DFT results

In3PAsSb (P3m1) / PET-OMAD-S (machine-learned potential) / unit cell volume 175.5 Å³ / number of formula units Z 1
Cs4CdSc2Cl12 (No. 166) / MS0 / volume of the conventional unit cell (hexagonal axes, Z = 3) 1745 Å³
Mg24IrMo6ReN32 (No. 8) / r²SCANh / volume of the unit cell (128 atoms) 1629 Å³ / volume per atom 12.73 Å³
Tl4TiSnO6 (No. 11) / r²SCAN+U / volume of the conventional unit cell 403.9 Å³ / number of formula units Z 2
TiHfCN (No. 123) / PET-OMAD-S (machine-learned potential) / unit cell volume (Z = 1) 42.97 Å³
BiScTe3 (No. 166) / r²SCAN+rVV10 / volume of the unit cell (hexagonal axes, 30 atoms) 983.1 Å³
GeSi5 (No. 156) / WC / conventional cell volume 123.2 Å³ / number of atoms in the cell 6
TiNb3Li4 (No. 229) / DFT (PBEsol) / volume of the unit cell (16 atoms) 237.1 Å³
Ba4Bi2O (No. 107) / r2SCAN meta-GGA / unit cell volume 530.0 Å³ / number of atoms in the cell 14
C22H20CdN6O10 (P-1) / r²SCAN+rVV10 / unit cell volume (Z = 1) 555.8 Å³ / volume per atom 9.420 Å³
CdZnSeS (No. 160) / DFT (PBEsol) / conventional cell volume (hexagonal axes, 12 atoms) 280.6 Å³ / volume per atom 23.39 Å³
HfTaTc (No. 129) / r2SCAN meta-GGA / unit cell volume 106.7 Å³ / number of atoms in the cell 6